AgGa (space group Pm-3m) was studied in PET-OMat-S (machine-learned potential), where its conventional cell volume equals 35.66 Å³ and its number of atoms in the cell equals 2.
intermetallic GaAl (space group R-3m, no. 166) was studied in LDA, where its volume of the unit cell (hexagonal axes) equals 98.08 Å³ and its number of formula units Z equals 3.
Within PET-MAD-S 1.6 (machine-learned potential), ordered Sn0.5Ge0.5As (space group I-42d, no. 122) (remark: doubtful: it relaxed to a cell whose proportions differ from the given one's by over 8%) is found to have a unit cell volume of 409.8 Å³, a number of atoms in the cell of 16 and a volume per atom of 25.61 Å³.
Within HSE06, intermetallic Zr2Co (space group I4/mcm, no. 140) is found to have a unit cell volume of 219.4 Å³ and a number of formula units Z of 4.
Within r²SCAN, cadmium zinc telluride (CdZn4Te5) (space group I-4, no. 82) is found to have a unit cell volume of 595.7 Å³ and a number of formula units Z of 2.
Within r²SCAN, manganese iron hydride (Mn4FeH3) (space group C2/m, no. 12) is found to have a unit cell volume (Z = 2) of 147.8 Å³ and a volume per atom of 9.240 Å³.
Within r2SCAN+rVV10, CuCdBeAlTe4 (space group I-4, no. 82) is found to have a volume of the unit cell (16 atoms) of 438.1 Å³.
sodium aluminum oxide (NaAlO2) (space group Ia-3d, no. 230) was studied in r²SCAN, where its cell volume V equals 1369 Å³, its number of atoms in the cell equals 96 and its volume per atom equals 14.26 Å³.